Calculated properties

When C22H24CuN14O6 (P-1) is calculated with r2SCAN+rVV10, the mean Bader charge (Cu) is 1.17 e, the mean Bader charge (C) is 0.72 e, the mean Bader charge (O) is -1.25 e, the mean Bader charge (N) is -1.03 e and the mean Bader charge (H) is 0.21 e. We ran r2SCAN+U on CsUP2O8 (C2/m) and found that its electrons per atom (filled shells, Cs 5p) is 6.0, its band centre from the valence band top (filled shells, Cs 5p) is -5.51 eV, its electrons per atom (filled shells, U 6d) is 1.6, its band centre from the valence band top (filled shells, U 6d) is -4.42 eV, its electrons per atom (filled shells, U 5f) is 2.5 and its band centre from the valence band top (filled shells, U 5f) is -1.49 eV. When Mg2Rh5GaB2 (P4/mbm) is calculated with r2SCAN, the elastic constant (C11) is 320 GPa, the elastic constant (C12) is 140 GPa, the elastic constant (C13) is 119 GPa, the elastic constant (C33) is 405 GPa, the elastic constant (C44) is 91.5 GPa and the elastic constant (C66) is 99.5 GPa. When AlScO3 (P63cm) (temperature: 900, carriers: electrons, doping: 19) is calculated with r2SCAN's bands with HSE06's correction to the gap (with spin-orbit coupling), the calculated band gap with spin-orbit coupling is 6.34 eV. When AlRuNbMg (F-43m) is calculated with PBEsol, the mean electron effective mass is 0.30 electron masses. We ran r2SCAN on NbBa3KO6 (R-3c) (T/K = 300) and found that its frequency below which heat is carried (50%) is 44 cm-1 and its frequency below which heat is carried (90%) is 160 cm-1. We ran revTPSS on PtIn2 (Fm-3m) and found that its formation energy is -0.43 eV per atom. We ran r2SCAN on Cu2SrGe2 (P4/nmm) and found that its unscreened plasma energy of free electrons is 5.73 eV, its least unscreened plasma energy over polarisations is 4.56 eV, its lowest plasmon is 13.61 eV, its plasmonic quality −ε1/ε2 at 633 nm is 1.1, its sunlight absorbed by an opaque piece is 34 % and its daylight through a 10 nm film is 50 %. When orthorhombic ZnSiN2 (temperature: 300, grain: 20, mass of: Si, mass: 65.4) is calculated with Boltzmann equation in r2SCAN, with Si's mass set to 65.4, the share of the lattice thermal conductivity that is tunnelling between modes at 300 K by the Boltzmann equation in r2SCAN, with one element's mass changed is 0.35 %, the share of the heat-carrying phonons' scattering that is by four-phonon collisions at 300 K by the Boltzmann equation in r2SCAN, with one element's mass changed is 3.0 %, the free path beyond which half of the heat is carried at 300 K by the Boltzmann equation in r2SCAN, with one element's mass changed is 496.7 nm, the lattice thermal conductivity along a at 300 K by the Boltzmann equation in r2SCAN, with one element's mass changed is 50.51 W/(m K), the lattice thermal conductivity along b at 300 K by the Boltzmann equation in r2SCAN, with one element's mass changed is 55.22 W/(m K) and the lattice thermal conductivity along c at 300 K by the Boltzmann equation in r2SCAN, with one element's mass changed is 61.51 W/(m K). We ran HSE06 on the cadmium 3d5/2 core state in CdMg2S3 (Fdd2) and found that its binding energy from the valence band top is 401.06 eV. We ran rev-vdW-DF2 on CuYSb2 (100) (P4/nmm) (t_film = 8.5 Å) and found that its density of states within about 0.2 eV of the Fermi level is 0.478 states/eV per atom. When GaK3S3 (C2/m) is calculated with r2SCAN+rVV10 shifted to the HSE06 gap, the refractive index at long wavelengths is 1.89, the electronic permittivity is 3.59, the refractive index at 589 nm is 1.95, the birefringence at long wavelengths is 0.067, the birefringence at 589 nm is 0.076 and the Abbe number is 21. When electrons as charge carriers in Cd2SiO4 (Fddd) is calculated with HSE06 with spin–orbit coupling, the Seebeck coefficient at 900 K (doping 1e+18 per cm³) is -494 μV/K, the Seebeck coefficient at 900 K (doping 1e+19 per cm³) is -298 μV/K and the Seebeck coefficient at 900 K (doping 1e+20 per cm³) is -125 μV/K. We ran r2SCAN+rVV10 on Fr3Rb2AuSb2 (R-3m) and found that its energy above hull is 0.0 meV/atom, its density is 6.16 g/cm³ and its formation energy with spin-orbit coupling is -0.583 eV/atom. When the point defect Li_Be in BeCN2 (I-4m2) is calculated with DD-RSH-CAM (remark: further charges may be stable), the transition level above valence band (0/-1) is 1.17 eV and the transition level below conduction band (0/-1) is 5.30 eV. We ran HSE06 on the point defect Ti_Hf in melt-quenched amorphous HfSiO (atomic ratio Hf:Si:O = 16.7:16.7:66.7) (site-to-site average) (remark: this method failed its lab check; a learned potential made the glass) and found that its transition level above valence band (+1/0) is 0.60 eV, its transition level below conduction band (+1/0) is 5.34 eV, its transition level above valence band (0/-1) is 3.81 eV, its transition level below conduction band (0/-1) is 2.13 eV, its transition level above valence band (-1/-2) is 5.59 eV and its transition level below conduction band (-1/-2) is 0.35 eV.